H4B2O4 in P21/c, #14 by revPBE+D3 -> volume of the conventional unit cell (40 atoms) 365.2 Å³
Tl6SI4 in P4/mnc by optB88-vdW -> volume of the conventional unit cell (22 atoms) 832.7 Å³
Cr2SiO8 in P-3 by r2SCAN+rVV10 -> volume of the conventional unit cell (Z = 1) 136.4 Å³, volume per atom 12.40 Å³
ScInN2 in I-42d by PET-OMAD-S (machine-learned potential) -> volume of the conventional unit cell 237.3 Å³, number of formula units Z 4, volume per atom 14.83 Å³
ZrTiTe4 in P2/m, #10 by DFT (LDA) -> volume of the conventional unit cell 161.9 Å³, number of formula units Z 1
Sn3Bi2Sb6 in R-3m by r2SCAN+rVV10 -> volume of the conventional unit cell (hexagonal axes, 33 atoms) 1013 Å³
Ba3Mg3In2Ga in P-62m, #189 by DFT-PBEsol -> volume of the conventional unit cell 280.1 Å³, number of formula units Z 1
AcCdInO4 in Pnnm by DFT (r2SCAN) -> volume of the conventional unit cell 435.4 Å³, number of atoms in the cell 28
CaF2-type NiSi2 by PET-OMAD-S (machine-learned potential) -> volume of the conventional unit cell (12 atoms) 157.0 Å³
Na7S2Cl3 in P3m1, #156 by r2SCAN+rVV10 -> volume of the conventional unit cell 298.0 Å³, number of atoms in the cell 12
Ag2Ga3 in P-3m1 by DFT-PBEsol -> volume of the conventional unit cell (5 atoms) 91.48 Å³
Bi2IrTe5 in P-3m1, #164 by r2SCAN+rVV10 -> volume of the conventional unit cell (72 atoms) 2199 Å³, volume per atom 30.54 Å³
Hf3Pd2PtAl3 in P-6, #174 by DFT (r2SCAN) -> volume of the conventional unit cell (18 atoms) 311.4 Å³
TiNi3Zn2 in P-3m1, #164 by DFT (r2SCAN) -> volume of the conventional unit cell (Z = 2) 144.7 Å³, volume per atom 12.06 Å³
SrMgCu2Ag2 in P-3m1 by r2SCAN-L -> volume of the conventional unit cell (Z = 1) 124.6 Å³, volume per atom 20.76 Å³
CdCl2-type MgCl2 by PET-MAD-S 1.6+D3(BJ) (machine-learned potential) -> volume of the conventional unit cell (hexagonal axes, Z = 3) 199.2 Å³
cubic PbHfO3 by DFT-PBE -> volume of the conventional unit cell (Z = 1) 72.30 Å³, volume per atom 14.46 Å³
HfSi2N4 in Pm, #6 by PET-MAD-S 1.6 (machine-learned potential) -> volume of the conventional unit cell 168.1 Å³, number of atoms in the cell 14
C6H6CdN4O4 in P-1 by r2SCAN+rVV10 -> volume of the conventional unit cell (Z = 2) 440.6 Å³, volume per atom 10.49 Å³
As2O3 in P-421c, #114 by DFT-PBEsol -> volume of the conventional unit cell (Z = 4) 313.5 Å³
Al3SbAs2 in I-4m2 by vdW-DF-cx -> volume of the conventional unit cell 306.5 Å³, number of atoms in the cell 12
SrCd6Zn4 in P-6m2 by MS-B86bl -> volume of the conventional unit cell (Z = 1) 231.3 Å³, volume per atom 21.02 Å³
Li2InBiTe4 in P2/m, #10 by DFT-PBEsol -> volume of the conventional unit cell (8 atoms) 218.6 Å³, volume per atom 27.32 Å³
In3GaSbAs3 in Pmm2, #25 by DFT (r2SCAN) -> volume of the conventional unit cell 228.8 Å³, number of atoms in the cell 8